First-principles data

When C$_{14}$H$_{16}$O$_3$S (space group P$\bar{1}$) is calculated with r²SCAN+rVV10 shifted to the HSE06 gap, the refractive index n at 48° from [100] (λ = 589 nm) is 1.59, the RI at 589 nm (47° from the c axis) is 1.80 and the refractive index n at 42° from [100] (λ = 589 nm) is 1.91.

When HfB2 on CdTe(110) is calculated with r²SCAN with HSE06 band edges (remark: this method failed a lab check: a barrier's change between two contacts on one III–V crystal; this method failed a lab check: a barrier's change between two nitrides or other such compounds on Si or Ge), the Φ$_{Bn}$ is -0.156 eV and the Φ$_{Bp}$ is 1.40 eV.

When CrP$_4$O$_{12}$ (space group C2/c) is calculated with r²SCAN+U, the saturation magnetization is 0.11 T and the spin polarization at the Fermi level is 100 %.

When AuScGe (space group P$\bar{6}$m2) is calculated with r2SCAN, the DOS(E$_F$) (with SOC) is 0.16 per eV per atom.

We ran r²SCAN+rVV10 on SrYAgSe3 (space group Pnma) and found that its calculated energy gap is 1.72 eV.

When Lu$_2$CI$_2$ (space group P$\bar{3}$m1) is calculated with r²SCAN+rVV10 shifted to the HSE06 gap, the refractive index in the long-wavelength limit is 2.79, the clamped-ion dielectric permittivity ε(∞) is 7.76, the index of refraction n for 589 nm light is 2.98, the Δn(λ → ∞) is 0.273, the birefringence (λ = 589 nm) is 0.160 and the direct-transition absorption onset at α = 1 × 10⁴ cm⁻¹ is 1.79 eV.

When Sn$_2$InAg$_8$ (space group C2/m) is calculated with r2SCAN, the interband contribution to ε$_2$ at 3 eV is 9.1 and the interband contribution to ε$_2$ at 5 eV is 3.4.

When Ga vacancy in AgHg2GaS4 (space group I-42m) (in the growth that favours it most) is calculated with r²SCAN with HSE06 band edges (remark: further charges may be stable), the formation energy at the VBM for charge state +3 is -0.11 eV, the formation energy at the VBM for charge state +2 is 0.58 eV, the formation energy at the VBM for charge state +1 is 1.05 eV, the formation energy at the VBM for charge state 0 is 1.95 eV, the formation energy at the VBM for charge state -1 is 2.68 eV and the formation energy at the VBM for charge state -2 is 3.82 eV.

When Ni$_2$HfLaGe$_2$ (space group P$\bar{3}$m1) is calculated with MACE-MPA-0 (machine-learned potential), the lowest optical phonon frequency at Γ (imaginary shown as negative) is 85.22 cm-1.

We ran r2SCAN on Pt$_4$La$_3$Ge$_4$ (space group Immm) and found that its mean Bader charge on lanthanum atoms is 1.65 e, its mean Bader charge on platinum atoms is -1.12 e and its mean Bader charge on germanium atoms is -0.12 e.

When BiGa$_2$AlB$_4$O$_{12}$ (space group C2) (evaluated at temperature T = 600 K) is calculated with r2SCAN, the median mean free path of heat-carrying phonons is 8.0 nm, the median group speed of heat-conducting phonon modes is 2.6 km s⁻¹ and the median relaxation time of heat-carrying phonons is 3.5 ps.

When Hf$_2$ScLu$_3$C$_4$ (space group C2) is calculated with r2SCAN, the formation energy per atom is -0.68 eV per atom.

When ordered Cd$_{0.25}$Hg$_{0.5}$Zn$_{0.25}$Te$_{0.25}$S$_{0.75}$ (space group Amm2) (shear strain of +2.25% between the [010] and [001] directions) is calculated with Stillinger-Weber (force field) (remark: without LO-TO splitting), the top zone-centre optical mode is 406 cm-1.

When RbKHg2As2 (space group P-3m1) (at 300 K) is calculated with r²SCAN+rVV10, the median mean free path of heat-carrying phonons is 17 nm, the median group speed of heat-conducting phonon modes is 1.6 km s⁻¹ and the median relaxation time of heat-carrying phonons is 8.4 ps.

When RuCdTeO$_6$ (space group P$\bar{3}$1c) is calculated with r2SCAN, the mean Bader atomic volume of cadmium is 14.6 Å3, the mean Bader atomic volume of ruthenium is 10.8 Å3, the mean Bader atomic volume of tellurium is 9.0 Å3 and the mean Bader atomic volume of oxygen is 13.0 Å3.

We ran r2SCAN on CuGeSiP$_3$ (space group Cm) (evaluated at temperature T = 600 K) and found that its 100 × F$_{cubic}$/F$_{harmonic}$ at classical thermal displacements is 22, its percentage of the inverse lifetime of heat-carrying phonons due to four-phonon collisions is 11 and its 100 × κ$_C$/(κ$_P$ + κ$_C$) is 1.

We ran r2SCAN on PtCu4Si (space group C2/m) and found that its elastic modulus c$_{11}$ is 257 GPa, its elastic modulus c$_{12}$ is 129 GPa, its elastic modulus c$_{13}$ is 156 GPa, its elastic modulus c$_{22}$ is 246 GPa, its elastic modulus c$_{23}$ is 162 GPa and its elastic modulus c$_{33}$ is 263 GPa.

In the lab, PbMoO4 (I41/a) shows a longitudinal speed of sound of 3630 m/s, a transverse speed of sound of 1.899 km/s (298 K, Hill average from single-crystal elastic constants, ultrasonic pulse) and a Debye temperature of 190 K (scheelite, from elastic constants). When wulfenite (PbMoO4) (space group I41/a) is calculated with r2SCAN, the Pugh's ratio B/G is 2.89, the longitudinal elastic wave velocity (v$_l$) is 4.03 km s⁻¹, the transverse sound velocity is 1.96 km s⁻¹, the Debye-averaged speed of sound is 2.21 km s⁻¹, the θ$_{Debye}$ is 267 K and the κ$_{min}$ is 0.73 W/mK.

When Hf$_2$K$_5$F$_{13}$ (space group C2/m) (evaluated at temperature T = 300 K) is calculated with r2SCAN, the frequency at which the normalised accumulated lattice thermal conductivity reaches 50% is 36 cm-1 and the frequency at which the normalised accumulated lattice thermal conductivity reaches 90% is 164 cm-1.

We ran r2SCAN on NiMg$_{11}$La (space group C2/m) and found that its maximum ρλ over the transport axes is 21.4 ×10⁻¹⁶ Ω m².

We ran r2SCAN on AlAu$_2$Mg$_3$Ca$_2$ (space group Cm) and found that its unscreened Drude plasma frequency ħω_p is 4.37 eV, its lowest principal unscreened plasma frequency is 3.55 eV, its position of the lowest plasmon resonance is 10.74 eV, its plasmonic quality factor −ε$_1$/ε$_2$ at 633 nm is 0.60, its solar energy absorption of an opaque layer is 31 % and its T$_{vis}$ of a 10 nm film is 30 %.

We ran r2SCAN on the Mössbauer hyperfine parameters of 155Gd in SnCuGdSe$_2$S (space group Cmcm) and found that its gadolinium isomer shift δ$_{IS}$ (rel. to source in SmPd$_3$ matrix) is 0.55 mm/s, its eQV_zz(Gd) is -2.40 mm/s, its V$_{zz}$(Gd) is -5.45 ×10²¹ V/m² and its EFG asymmetry parameter η at the Gd site is 0.25.

We ran r²SCAN+D3(BJ) on WSeTe (space group C2/m) ((100) biaxial strain, ε$_∥$ = -3%, ε$_⊥$ = 0) and found that its density of states within about 0.2 eV of the Fermi energy is 0.243 states/eV per atom, its total energy per atom referenced to zero strain is 31.46 meV per atom and its average in-plane stress (tensile positive) is -7.345 GPa.

We ran r²SCAN+rVV10 on Bi$_2$MnEr$_6$ (space group P$\bar{6}$2m) and found that its mean Bader atomic volume of erbium is 21.4 Å3, its mean Bader atomic volume of manganese is 33.9 Å3 and its mean Bader atomic volume of bismuth is 41.6 Å3.